Formula & Space group & Method & Remark & Result \\
\hline
ZnInSbTe & R3m & r2SCAN+rVV10 & - & net magnetic moment 0.00 μB per formula unit \\
Ra$_{2}$YPaO$_{6}$ & R$\bar{3}$ & r²SCAN & - & total spin moment 0.00 μB/formula unit \\
LiMg2Pd5B2 & P4/mbm & r²SCAN & - & total spin moment per formula unit 0.00 μB \\
NiWO4 & P2/c & BLYP & not the ground state & magnetic moment 2.00 μB per formula unit \\
Co3Cu4 & R3m & PBEsol & another spin order may be lower & magnetic moment 4.68 μB per formula unit \\
Fe$_{2}$Pd$_{9}$Te & P4/mmm & r²SCAN & - & total magnetic moment per formula unit 0.00 μB \\
ErIrGe & Pnma & r²SCAN & 4f moments left out & magnetic moment 0.00 μB per formula unit \\
ScAgIn & P$\bar{6}$m2 & r²SCAN & - & total magnetic moment 0.4 μB/formula unit \\
Ti$_{2}$FeIrCo$_{2}$Al$_{2}$ & P$\bar{4}$m2 & PBEsol+SOC & - & magnetic moment 0.91 μB per formula unit \\
YSc$_{2}$P$_{2}$S & Immm & PBEsol & - & net moment 0.00 μB/formula unit \\
double perovskite Sr$_{2}$ZnTeO$_{6}$ & I4/m & r²SCAN & - & net magnetic moment 0.00 μB/formula unit \\
CeAgMnF$_{6}$ & P$\bar{3}$1c & r2SCAN+U & - & total spin moment per formula unit 6.00 μB \\